First-principles data

With PET-MAD, harmonic, at constant volume, on a structure that the potential relaxed and DFT didn't, we obtain for Ga8Si [P2/c] a lattice specific heat C_v at 298 K (harmonic phonons, ML potential) of 211.5 J/(mol K). With a learned potential, harmonic, at constant volume, on a structure that the potential relaxed and DFT didn't, we obtain for FeTaO4 [Cmmm] a lattice specific heat C_v at 298 K (harmonic phonons, ML potential) of 112.8 J/(mol K). Calculations on MoSi2O7 [P21] with PET-MAD, harmonic, at constant volume, on a structure that the potential relaxed and DFT didn't yield a lattice specific heat C_v at 298 K (harmonic phonons, ML potential) of 165 J/(mol K). With PET-MAD, harmonic, at constant volume, on a structure that the potential relaxed and DFT didn't, we obtain for Zn2O(CN2) [P-4m2] a lattice specific heat C_v at 298 K (harmonic phonons, ML potential) of 106.2 J/(mol K). Calculations on VMoF8 [P21/c] with PET-OMat, harmonic, at constant volume, on a structure that the potential relaxed and DFT didn't yield a lattice specific heat C_v at 298 K (harmonic phonons, ML potential) of 206 J/(mol K). Calculations on CuAl2SiTe6 [C2] with PET-MAD, harmonic, at constant volume, on a structure that the potential relaxed and DFT didn't yield a lattice specific heat C_v at 298 K (harmonic phonons, ML potential) of 233 J/(mol K). With a learned potential, harmonic, at constant volume, on a structure that the potential relaxed and DFT didn't, we obtain for Ir2OsTe6 [Pnma] (element: Te) a lattice specific heat C_v at 298 K (harmonic phonons, ML potential) of 214.2 J/(mol K). With a learned potential, harmonic, at constant volume, without any electrons' part, on a structure that the potential relaxed and DFT didn't, we obtain for Ca48SnGe7O64 [Fm-3m] a lattice specific heat C_v at 298 K (harmonic phonons, ML potential) of 2400 J/(mol K). Calculations on Y3Se4 [Cmmm] with a learned potential, harmonic, at constant volume, without any electrons' part, on a structure that the potential relaxed and DFT didn't yield a lattice specific heat C_v at 298 K (harmonic phonons, ML potential) of 166.6 J/(mol K). With PET-MAD, harmonic, at constant volume, on a structure that the potential relaxed and DFT didn't, we obtain for Al3NTe3 [P63/m] a lattice specific heat C_v at 298 K (harmonic phonons, ML potential) of 148.4 J/(mol K). Calculations on ZnSc2CrO6 [P-1] with PET-OMat, harmonic, at constant volume, on a structure that the potential relaxed and DFT didn't yield a lattice specific heat C_v at 298 K (harmonic phonons, ML potential) of 195 J/(mol K). With a learned potential, harmonic, at constant volume, without any electrons' part, on a structure that the potential relaxed and DFT didn't, we obtain for Ni2Be5Ge [R-3m] a lattice specific heat C_v at 298 K (harmonic phonons, ML potential) of 159.2 J/(mol K). With PET-OMat, harmonic, at constant volume, on a structure that the potential relaxed and DFT didn't, we obtain for TiTaF7 [C2/m] a lattice specific heat C_v at 298 K (harmonic phonons, ML potential) of 186.3 J/(mol K). With a learned potential, harmonic, at constant volume, without any electrons' part, on a structure that the potential relaxed and DFT didn't, we obtain for K17CuC18O18N18 [C2] a lattice specific heat C_v at 298 K (harmonic phonons, ML potential) of 1087 J/(mol K). Calculations on PbCdO3 [R-3] with a learned potential, harmonic, at constant volume, without any electrons' part, on a structure that the potential relaxed and DFT didn't yield a lattice specific heat C_v at 298 K (harmonic phonons, ML potential) of 102.0 J/(mol K). With PET-MAD, harmonic, at constant volume, on a structure that the potential relaxed and DFT didn't, we obtain for Lu2ZrO5 [Cmcm] a lattice specific heat C_v at 298 K (harmonic phonons, ML potential) of 159.2 J/(mol K).